r2SCAN+U gives monoclinic CrF4 (chromium tetrafluoride) (C2) a volume of the conventional unit cell of 798.4 Å³ and a number of atoms in the cell of 40.
DFT (r2SCAN) predicts that tetragonal F6LiMn2 (P42/mnm) has a volume of the conventional unit cell of 204.7 Å³, a number of formula units Z of 2 and a volume per atom of 11.37 Å³.
SevenNet-0+D3(BJ) (machine-learned potential) gives BaHfSb2O8 (C2/m) a volume of the conventional unit cell of 407.8 Å³, a number of atoms in the cell of 24 and a volume per atom of 16.99 Å³.
DFT (r2SCAN) predicts that tetragonal Co5GaSi2Zn2 (P4mm) has a volume of the conventional unit cell of 110.5 Å³, a number of atoms in the cell of 10 and a volume per atom of 11.05 Å³.
DFT (r2SCAN) gives trigonal Cu3O2Tl (P-3m1) (remark: doubtful: it relaxed to a cell whose proportions differ from the given one's by over 8%) a volume of the conventional unit cell of 95.48 Å³ and a number of formula units Z of 1.
DFT (r2SCAN) predicts that tetragonal CoNiPd6 (P4/mmm) has a volume of the conventional unit cell of 113.0 Å³ and a number of atoms in the cell of 8.
r2SCAN+U gives rhombohedral F6LiU (R-3) a volume of the conventional unit cell (hexagonal axes) of 338.6 Å³ and a number of atoms in the cell of 24.
HSE12 predicts that Nb3V2 (Fmmm) (remark: doubtful: it relaxed to a cell whose proportions differ from the given one's by over 8%) has a volume of the conventional unit cell of 320.3 Å³, a number of atoms in the cell of 20 and a volume per atom of 16.01 Å³.